DFT results

trigonal KTlNiCl$_6$ (space group No. 163); r2SCAN+U+rVV10; electron effective mass: 1.90 m_e